PET-OMat-S (machine-learned potential) gives Zr$_2$NbB$_6$ [R$\bar{3}$m] a cell volume V (hexagonal axes) of 268.7 Å³, a number of atoms in the cell of 27 and a volume per atom of 9.951 Å³.
PBEsol gives KSr$_3$Ir$_2$Ta$_2$O$_{12}$ [P4$_2$/n] a unit-cell volume (Z = 2) of 495.6 Å³.